Task: estimate the r²SCAN result for Y3Zn2CdIn6 (space group C2/m).
Answer: unit cell volume (24 atoms) 549.7 Å³ and volume per atom 22.90 Å³

Task: estimate the optB88-vdW result for Ni₂ZrGe₂ (space group I4/mmm, No. 139).
Answer: unit cell volume 152.0 Å³ and number of formula units Z 2

Task: estimate the r²SCAN result for Y2MnGa3 (space group P63/mmc).
Answer: unit cell volume (12 atoms) 232.8 Å³ and volume per atom 19.40 Å³

Task: estimate the r²SCANh result for Mg₂TiNb₈O₁₆ (space group P2, No. 3).
Answer: unit cell volume (Z = 1) 303.5 Å³